{"compound": "magnesium telluromolybdate (MgMoTeO6)", "space_group": "P21212", "system": "V_{Mo} defect", "method": "r²SCAN+rVV10 with HSE06 band edges", "unpaired-spin count for q = +2": 2, "unpaired-spin count for q = +1": 1, "unpaired-spin count for q = 0": 0.00, "unpaired-spin count for q = -2": 2, "unpaired-spin count for q = -6": 0.00}
{"compound": "Ba2ZnO3", "space_group": "C2/c", "system": "N_{O} defect, 4e site (0, 0.41, 0.25)", "method": "r²SCAN with HSE06 band edges", "unpaired-spin count for q = +1": 2, "unpaired-spin count for q = 0": 1, "unpaired-spin count for q = -1": 0.00}
{"compound": "BaSi6ON8", "space_group": "Imm2", "system": "V_{O} defect", "method": "r²SCAN with HSE06 band edges", "remark": "further charges may be stable", "unpaired-spin count for q = 0": 0.00, "unpaired-spin count for q = -1": 1, "unpaired-spin count for q = -2": 0.00}
{"compound": "Sr2ZnWO6", "space_group": "P21/c", "system": "Zn on W's site", "method": "r²SCAN with HSE06 band edges", "remark": "further charges may be stable; The perfect crystal gains by a distortion that a defect or a carrier set off in another calculation, so it is probably unstable at 0 K, and these numbers are for the undistorted form", "unpaired-spin count for q = +1": 1, "unpaired-spin count for q = 0": 2, "unpaired-spin count for q = -2": 2, "unpaired-spin count for q = -3": 1, "unpaired-spin count for q = -4": 0.00}
{"compound": "AgMoO2(PO4)", "space_group": "P21/c", "system": "Ag_{i} defect", "method": "r²SCAN with HSE06 band edges", "unpaired-spin count for q = +1": 0.00, "unpaired-spin count for q = 0": 1}
{"compound": "barium zinc pyrophosphate (BaZnP2O7)", "space_group": "P-1", "system": "K_{Ba} defect", "method": "r²SCAN with HSE06 band edges", "remark": "further charges may be stable", "unpaired-spin count for q = 0": 1, "unpaired-spin count for q = -1": 0.00}
{"compound": "RuSi4P4", "space_group": "P1", "system": "V_{P} defect, on the 1a site, fractional coordinates 0.16, 0.02, 0.32", "method": "r²SCAN with HSE06 band edges", "unpaired-spin count for q = +1": 0.00, "unpaired-spin count for q = 0": 1, "unpaired-spin count for q = -1": 0.00, "unpaired-spin count for q = -2": 1, "unpaired-spin count for q = -3": 0.00}
{"compound": "lithium tetrafluoroaurate (LiAuF4)", "space_group": "C2/c", "system": "Cl_{F} defect, at (0.13, 0.34, 0.18), Wyckoff 8f", "method": "r²SCAN with HSE06 band edges", "unpaired-spin count for q = +1": 1, "unpaired-spin count for q = 0": 0.00}
{"compound": "Pb2B2O5", "space_group": "P1", "system": "Pb vacancy, site 1a at 0.57 0.95 0.86", "method": "r²SCAN with HSE06 band edges", "remark": "further charges may be stable", "unpaired-spin count for q = -1": 1, "unpaired-spin count for q = -2": 0.00}
{"compound": "ordered Mg0.5Hg0.5SnP2", "space_group": "I-4", "system": "V_{Hg} defect", "method": "r²SCAN+rVV10 with HSE06 band edges", "remark": "further charges may be stable", "unpaired-spin count for q = +2": 0.00, "unpaired-spin count for q = +1": 1, "unpaired-spin count for q = -2": 0.00}
{"compound": "magnesite (magnesium carbonate)", "system": "O_{i} defect", "method": "r²SCAN with HSE06 band edges", "remark": "further charges may be stable", "unpaired-spin count for q = +1": 1, "unpaired-spin count for q = 0": 0.00, "unpaired-spin count for q = -2": 0.00}
{"compound": "InAl2Sb3", "space_group": "Cc", "system": "Al_{i} defect", "method": "r²SCAN+rVV10 with HSE06 band edges", "remark": "further charges may be stable", "unpaired-spin count for q = +2": 1, "unpaired-spin count for q = +1": 0.00}
{"compound": "C12H12CdCl2N2O2", "space_group": "P-1", "system": "V_{Cd} defect", "method": "r²SCAN+rVV10 with HSE06 band edges", "remark": "further charges may be stable", "unpaired-spin count for q = +2": 0.00, "unpaired-spin count for q = +1": 1, "unpaired-spin count for q = 0": 0.00, "unpaired-spin count for q = -2": 0.00}
{"compound": "potassium orthostannate (K4SnO4)", "space_group": "P-1", "system": "Sn-site vanadium", "method": "r²SCAN with HSE06 band edges", "remark": "further charges may be stable; Its formation energy is below zero at every Fermi level, so either the crystal takes up this defect in bulk, or a competing phase that would limit it isn't listed", "unpaired-spin count for q = +1": 0.00, "unpaired-spin count for q = 0": 1}
{"compound": "Sr2GaSiP", "space_group": "P21/m", "system": "Sn_{Ga} defect", "method": "r²SCAN+rVV10 with HSE06 band edges", "remark": "further charges may be stable", "unpaired-spin count for q = +1": 0.00, "unpaired-spin count for q = 0": 1}
{"compound": "BaMgO2", "space_group": "Cmcm", "system": "O_{i} defect", "method": "r²SCAN with HSE06 band edges", "remark": "further charges may be stable", "unpaired-spin count for q = 0": 0.00, "unpaired-spin count for q = -1": 1, "unpaired-spin count for q = -2": 0.00}
{"compound": "ordered Sr0.8Ca0.2O", "space_group": "I4/m", "system": "V_{O} defect, 2b site (0, 0, 0.5)", "method": "r²SCAN with HSE06 band edges", "remark": "further charges may be stable", "unpaired-spin count for q = +2": 0.00, "unpaired-spin count for q = +1": 1, "unpaired-spin count for q = 0": 0.00}
{"compound": "AuAsO4", "space_group": "C2/c", "system": "W_{As} defect", "method": "r²SCAN with HSE06 band edges", "unpaired-spin count for q = +1": 0.00, "unpaired-spin count for q = 0": 1, "unpaired-spin count for q = -1": 0.00}
{"compound": "strontium yttrium oxide (SrY2O4)", "space_group": "Cmcm", "system": "V_{Sr} defect", "method": "r²SCAN with HSE06 band edges", "remark": "further charges may be stable", "unpaired-spin count for q = +1": 1, "unpaired-spin count for q = -1": 1, "unpaired-spin count for q = -2": 0.00}
{"compound": "K2LiAlH6", "space_group": "R-3m", "system": "V_{K} defect, Wyckoff position 6c at (0, 0, 0.29)", "method": "r²SCAN with HSE06 band edges", "remark": "further charges may be stable", "unpaired-spin count for q = 0": 1, "unpaired-spin count for q = -1": 0.00}
{"compound": "Pb2(SO4)F2", "space_group": "C2/c", "system": "interstitial F", "method": "r²SCAN with HSE06 band edges", "remark": "further charges may be stable", "unpaired-spin count for q = 0": 1, "unpaired-spin count for q = -1": 0.00}
{"compound": "bismuth telluroiodide (BiTeI)", "space_group": "P21/m", "system": "Te_{I} defect", "method": "r²SCAN+rVV10 with HSE06 band edges", "remark": "further charges may be stable", "unpaired-spin count for q = 0": 1, "unpaired-spin count for q = -1": 0.00}
{"compound": "Sr2MgTeO6", "space_group": "C2/m", "system": "Li_{Sr} defect", "method": "r²SCAN with HSE06 band edges", "unpaired-spin count for q = +2": 1, "unpaired-spin count for q = +1": 0.00, "unpaired-spin count for q = 0": 1, "unpaired-spin count for q = -1": 0.00}
{"compound": "Mg2GaPN4", "space_group": "Pmn21", "system": "interstitial Ga", "method": "r²SCAN with HSE06 band edges", "remark": "further charges may be stable", "unpaired-spin count for q = +3": 0.00, "unpaired-spin count for q = +2": 1, "unpaired-spin count for q = +1": 0.00}